According to r2SCAN, harmonic, at constant volume, HfAs [Fm-3m] has a harmonic heat capacity at 298 K by r2SCAN of 47.6 J/(mol K).
At the r2SCAN+rVV10, harmonic, at constant volume level, Ga₄HgAs₄Se [R3m] shows a harmonic heat capacity at 298 K by r2SCAN of 234 J/(mol K).
At the r2SCAN, harmonic, at constant volume level, VNa₅O₅ [Pbcm] shows a harmonic heat capacity at 298 K by r2SCAN of 224 J/(mol K).
According to r2SCAN, harmonic, at constant volume, NiMoN2 [P63/mmc] has a harmonic heat capacity at 298 K by r2SCAN of 72.4 J/(mol K).
According to r2SCAN, harmonic, at constant volume, Ti4CN [Imma] has a harmonic heat capacity at 298 K by r2SCAN of 114.6 J/(mol K).
According to r2SCAN, harmonic, at constant volume, TiTaPd6 [P63/mmc] has a harmonic heat capacity at 298 K by r2SCAN of 190.4 J/(mol K).
According to r2SCAN, harmonic, at constant volume, CuTi₂Ge₄ [Cmcm] has a harmonic heat capacity at 298 K by r2SCAN of 162.4 J/(mol K).
At the r2SCAN+rVV10, harmonic, at constant volume level, α-Bi₄P₆Se₁₈ shows a harmonic heat capacity at 298 K by r2SCAN of 641 J/(mol K).
According to r2SCAN+rVV10, harmonic, at constant volume, TlGaO₄H₂ [Cm] has a harmonic heat capacity at 298 K by r2SCAN of 124.8 J/(mol K).
At the r2SCAN, harmonic, at constant volume level, Al₃Zr₁₂Mg [Im-3m] shows a harmonic heat capacity at 298 K by r2SCAN of 376 J/(mol K).
According to r2SCAN, harmonic, at constant volume, InAlB₂O₆ [R-3] has a harmonic heat capacity at 298 K by r2SCAN of 148 J/(mol K).
At the r2SCAN, harmonic, at constant volume level, SnCu₂BaS₄ [P3₁21] shows a harmonic heat capacity at 298 K by r2SCAN of 185.6 J/(mol K).
According to r2SCAN, harmonic, at constant volume, Zn3BeAl8O16 [I-42d] has a harmonic heat capacity at 298 K by r2SCAN of 459 J/(mol K).
According to r2SCAN+rVV10, harmonic, at constant volume, Bi₂GeO₅ [Cmc2₁] has a harmonic heat capacity at 298 K by r2SCAN of 159.2 J/(mol K).
According to r2SCAN, harmonic, at constant volume, RuSi₂ [Cmce] has a harmonic heat capacity at 298 K by r2SCAN of 62.1 J/(mol K).
According to r2SCAN+rVV10, harmonic, at constant volume, PbGaBa₂N [P2₁/m] has a harmonic heat capacity at 298 K by r2SCAN of 117.0 J/(mol K).